Calculated properties

DFT (LDA) predicts that hexagonal WSi2 in P6222 has a unit cell volume (Z = 3) of 118.7 Å³.
DFT-PBEsol predicts that W2NaK3O6 in P-3, no. 147 has a cell volume of 242.2 Å³ and a number of atoms in the cell of 12.